| Formula | Space group | Theory | E_form [eV/atom] |
|---|---|---|---|
| AgSnInSe3 | Cmcm | PET-MAD-S 1.6+D3(BJ) (machine-learned potential) | -0.44 |